First-principles data

BaPbCl6 in R-3m, #166 | SCAN | calculated minimum direct band gap 0.680 eV
CdTe | HSE06@PBE | calculated minimum direct band gap 1.497 eV [lab value: band gap 1.5 eV (bulk)]